Simulation summary

AFQMC on cohesion (with the RPA's size correction) gives Ca2BeN2 (I4/mmm, No. 139) an E_coh (AFQMC) of 4.44 eV atom⁻¹ and a relative correlation contribution to the cohesive energy of 39.6 %.
AFQMC on cohesion (with the RPA's size correction) gives yttrium dioxymonocyanamide (P-3m1, No. 164) an E_coh (AFQMC) of 6.85 eV atom⁻¹ and a relative correlation contribution to the cohesive energy of 31 %.
AFQMC on cohesion (with the RPA's size correction) gives CaBe2As2 (P-3m1, No. 164) an E_coh (AFQMC) of 3.69 eV atom⁻¹ and a relative correlation contribution to the cohesive energy of 37 %.